melt-quenched amorphous Ge38Sb21Se41 (at.%) by HSE06 (remark: a learned potential made the glass) => computed E_g excluding tail states 1.519 eV
melt-quenched amorphous Si20Te70.4Se9.6 (at.%) by HSE06 (remark: a learned potential made the glass) => computed E_g excluding tail states 1.680 eV